Simulation summary

barium dioxide (BaO<sub>2</sub>) in C2/c, no. 15 by DFT (r2SCAN) => elastic modulus c<sub>11</sub> 132 GPa, elastic modulus c<sub>12</sub> 43.2 GPa, elastic modulus c<sub>13</sub> 43.9 GPa, elastic modulus c<sub>22</sub> 116 GPa, elastic modulus c<sub>23</sub> 42.4 GPa, elastic modulus c<sub>33</sub> 108 GPa